r²SCAN predicts that HfCr2Al4 in I4/mmm, No. 139 has a Hf 5d projected DOS at the Fermi level (states/eV per Hf atom) of 0.43, a Cr 3d projected DOS at the Fermi level (states/eV per Cr atom) of 0.20 and an Al 3p projected DOS at the Fermi level (states/eV per Al atom) of 0.051.
r²SCAN gives Co4Pd3 in I4/mmm, No. 139 a Co 3d projected DOS at the Fermi level (states/eV per Co atom) of 0.81 and a Pd 4d projected DOS at the Fermi level (states/eV per Pd atom) of 0.45.
r²SCAN gives Zr5Co6Zn in Immm a Zr 4d projected DOS at the Fermi level (states/eV per Zr atom) of 0.45, a Co 3d projected DOS at the Fermi level (states/eV per Co atom) of 0.17 and a Zn 3d projected DOS at the Fermi level (states/eV per Zn atom) of 0.006.
r²SCAN predicts that CaRh2Ga in P63/mmc, No. 194 has a Ca 3d projected DOS at the Fermi level (states/eV per Ca atom) of 0.18, a Rh 4d projected DOS at the Fermi level (states/eV per Rh atom) of 0.56, a Ga 4s projected DOS at the Fermi level (states/eV per Ga atom) of 0.059 and a Ga 4p projected DOS at the Fermi level (states/eV per Ga atom) of 0.28.
r²SCAN predicts that Y6Mg23 in Fm-3m, No. 225 has an Y 4d projected DOS at the Fermi level (states/eV per Y atom) of 1.43.
r²SCAN predicts that Yb2SnGe2 in P4/mbm, No. 127 has an Yb 5d projected DOS at the Fermi level (states/eV per Yb atom) of 0.25, an Yb 4f projected DOS at the Fermi level (states/eV per Yb atom) of 1.06, a Sn 5s projected DOS at the Fermi level (states/eV per Sn atom) of 0.15, a Sn 5p projected DOS at the Fermi level (states/eV per Sn atom) of 0.18, a Ge 4s projected DOS at the Fermi level (states/eV per Ge atom) of 0.049 and a Ge 4p projected DOS at the Fermi level (states/eV per Ge atom) of 0.29.
r²SCAN predicts that Mg5Ni9P7 in P-6, No. 174 has a Ni 3d projected DOS at the Fermi level (states/eV per Ni atom) of 0.68 and a P 3p projected DOS at the Fermi level (states/eV per P atom) of 0.44.
r²SCAN gives Ta2IrAu in P4/mmm, No. 123 a Ta 5d projected DOS at the Fermi level (states/eV per Ta atom) of 0.92, an Ir 5d projected DOS at the Fermi level (states/eV per Ir atom) of 0.32 and an Au 5d projected DOS at the Fermi level (states/eV per Au atom) of 0.15.
r²SCAN predicts that Ti5PtSb3 in P63/mcm, No. 193 has a Ti 3d projected DOS at the Fermi level (states/eV per Ti atom) of 0.87, a Pt 5d projected DOS at the Fermi level (states/eV per Pt atom) of 0.25, a Sb 5s projected DOS at the Fermi level (states/eV per Sb atom) of 0.012 and a Sb 5p projected DOS at the Fermi level (states/eV per Sb atom) of 0.088.
r²SCAN gives Ba2MgAg3 in Fmmm, No. 69 a Ba 5d projected DOS at the Fermi level (states/eV per Ba atom) of 1.06 and an Ag 4d projected DOS at the Fermi level (states/eV per Ag atom) of 0.030.
r²SCAN gives ZrCo2B2 in P21/m, No. 11 a Zr 4d projected DOS at the Fermi level (states/eV per Zr atom) of 0.65, a Co 3d projected DOS at the Fermi level (states/eV per Co atom) of 0.62 and a B 2p projected DOS at the Fermi level (states/eV per B atom) of 0.17.
r²SCAN predicts that Mn2FeRh9 in P4/mmm, No. 123 has a Mn 3d projected DOS at the Fermi level (states/eV per Mn atom) of 0.47, a Fe 3d projected DOS at the Fermi level (states/eV per Fe atom) of 0.34 and a Rh 4d projected DOS at the Fermi level (states/eV per Rh atom) of 0.96.